Computed values

SevenNet-l3i5 (machine-learned potential) run on rhombohedral H3Cu2O3I (space group R-3m) finished: volume of the unit cell (hexagonal axes, 54 atoms) = 665.9 Å³
DFT (PBEsol) run on orthorhombic PbSr2RhO5 (space group Immm) finished: volume of the unit cell (18 atoms) = 259.7 Å³, volume per atom = 14.43 Å³
PET-OMat-S (machine-learned potential) run on RuNiAl4 (space group I4/mmm) finished: cell volume V (Z = 2) = 194.2 Å³, volume per atom = 16.19 Å³
r2SCAN meta-GGA run on trigonal Pd2CuAl3 (space group P-3m1) finished: cell volume = 82.74 Å³, number of formula units Z = 1
HSE06 hybrid DFT run on cubic perovskite thallium cadmium fluoride finished: conventional cell volume = 88.00 Å³, number of formula units Z = 1
DFT (PBEsol) run on monoclinic RuRh2CoAl4 (space group C2/m) finished: volume of the conventional unit cell (16 atoms) = 202.9 Å³
r²SCAN+D3(BJ)-ATM run on tetragonal V5W4Ru (space group P4/mmm) finished: conventional cell volume = 141.1 Å³, number of atoms in the cell = 10
SOGGA11 run on orthorhombic TiPtNi2 (space group Cmcm) finished: cell volume = 215.9 Å³, number of atoms in the cell = 16
r2SCAN meta-GGA run on monoclinic Na2Ag2Br3I (space group C2) finished: cell volume V = 545.2 Å³, number of formula units Z = 2
DFT (PBEsol) run on rhombohedral Al5P2As2Sb (space group R3m) finished: unit-cell volume (hexagonal axes) = 690.1 Å³, number of formula units Z = 3
r²SCAN+D3(BJ) run on orthorhombic PdPt5AlIn (space group Immm) finished: volume of the conventional unit cell (Z = 2) = 243.1 Å³, volume per atom = 15.20 Å³
GFN1-xTB (tight binding) run on trigonal ScBi4Se7 (space group P-3m1) finished: volume of the conventional unit cell = 282.6 Å³, number of formula units Z = 1